Simulation summary

Formula, Symmetry, Functional, Remark, Result, experiment
CsRb(SeH)2, I4/m, r2SCAN+rVV10, -, energy above hull 7 meV/atom; cohesive energy 2.81 eV/atom; density 4.00 g/cm³, -
Cs2NaGdF6, Fm-3m, r²SCAN, -, energy above hull 0.0 meV/atom; cohesive energy 4.72 eV/atom; density 4.96 g/cm³, -
SrGa2As2, P2/m, r²SCAN, -, energy above hull 0.0 meV/atom; cohesive energy 3.43 eV/atom; density 5.13 g/cm³, "density 5.175 g/cm³ (monoclinic, 200 K, X-ray density)"
MnCr2TaO8, Cmmm, r2SCAN+U, -, energy above hull 32 meV/atom; density 6.39 g/cm³; formation energy with spin-orbit coupling -2.383 eV/atom, -
La4MnSe7, Cm, r2SCAN+rVV10, -, energy above hull 69 meV/atom; cohesive energy 5.32 eV/atom; density 5.76 g/cm³, -
Ba3Fe2TiO9, P-3m1, r2SCAN+U, -, energy above hull 15 meV/atom; density 6.07 g/cm³, -
Tb(HCO2)3, R3m, r²SCAN, 4f levels left out, energy above hull 128 meV/atom; density 3.96 g/cm³, -
C7H4F2O2, P2_1/c, r2SCAN+rVV10, -, energy above hull 263 meV/atom; cohesive energy 5.28 eV/atom; density 1.77 g/cm³, -
CsTlI2, P4/mmm, r2SCAN+rVV10, -, energy above hull 20 meV/atom; cohesive energy 2.75 eV/atom; density 5.93 g/cm³; formation energy with spin-orbit coupling -1.192 eV/atom, -
Li5Fe3O2F10, P1, r2SCAN+U, -, energy above hull 76 meV/atom; density 3.45 g/cm³, -
Mn5Cr(PO4)6, P1, r2SCAN+U, -, energy above hull 48 meV/atom; density 3.47 g/cm³, -
CsFe(CN)3, Fm-3m, r²SCAN, -, energy above hull 0.0 meV/atom; cohesive energy 5.54 eV/atom; density 3.57 g/cm³, -
Rb2HgTcCl6, C2/m, r2SCAN+rVV10, -, energy above hull 121 meV/atom; cohesive energy 3.15 eV/atom; density 3.14 g/cm³; formation energy with spin-orbit coupling -1.446 eV/atom, -
Na4TlBr5, Immm, r2SCAN+rVV10, -, energy above hull 32 meV/atom; cohesive energy 3.03 eV/atom; density 4.11 g/cm³; formation energy with spin-orbit coupling -1.581 eV/atom, -
K4PdPu3O12, Im-3m, r2SCAN+U, -, energy above hull 69 meV/atom; density 6.65 g/cm³, -
YbCO3, Pmmn, r²SCAN, -, energy above hull 211 meV/atom; cohesive energy 5.84 eV/atom; density 7.37 g/cm³; formation energy with spin-orbit coupling -2.189 eV/atom, -
PbNiIn2O6, R3, r2SCAN+U, -, energy above hull 41 meV/atom; density 7.91 g/cm³; formation energy with spin-orbit coupling -1.478 eV/atom, -
Li2MnF5, C2/c, r2SCAN+U, -, energy above hull 0.0 meV/atom; density 3.24 g/cm³, -
Ca2TeSe, R-3m, r2SCAN+rVV10, -, energy above hull 21 meV/atom; cohesive energy 4.52 eV/atom; density 4.14 g/cm³; formation energy with spin-orbit coupling -2.106 eV/atom, -
SrTeS3, Pna2_1, r2SCAN+rVV10, -, energy above hull 25 meV/atom; cohesive energy 3.75 eV/atom; density 3.88 g/cm³; formation energy with spin-orbit coupling -1.003 eV/atom, -
Tl2Sc2HfTe6, C2/m, r2SCAN+rVV10, -, energy above hull 16 meV/atom; cohesive energy 4.20 eV/atom; density 6.63 g/cm³; formation energy with spin-orbit coupling -1.006 eV/atom, -
C8H10Cl6Mo2O5S, P-1, r2SCAN+rVV10, -, energy above hull 192 meV/atom; cohesive energy 4.47 eV/atom; density 2.38 g/cm³, -
NaHfAsSe, R3m, r²SCAN, -, energy above hull 33 meV/atom; cohesive energy 4.44 eV/atom; density 6.35 g/cm³; formation energy with spin-orbit coupling -1.226 eV/atom, -
half-Heusler TiPtSn, F-43m, r²SCAN, -, energy above hull 0.0 meV/atom; cohesive energy 5.48 eV/atom; density 10.14 g/cm³; formation energy with spin-orbit coupling -0.931 eV/atom, -